Ge3Se in Cmcm, No. 63 was studied in r²SCAN (remark: without LO-TO splitting), where its maximum zone-center phonon frequency (no LO-TO splitting) equals 152 cm^-1.